Task: estimate the r2SCAN result for InSe (space group R3m).
Answer: r2SCAN electron-phonon coupling constant λ at a doping of 0.05 electrons per atom 0.72, r2SCAN logarithmically averaged phonon energy ħω_log with 0.05 added electrons per atom 6.6 meV, r2SCAN superconducting transition temperature from anisotropic theory with 0.05 added electrons per atom 2.7 K and r2SCAN superconducting transition temperature at a doping of 0.05 electrons per atom 2.7 K